DFT results

Q: What does HSE06 give for CdScAlSe2Te2 (C2) (remark: doubtful: it includes the strain energy of another functional's geometry)?
A: The formation energy is -0.96 eV/atom.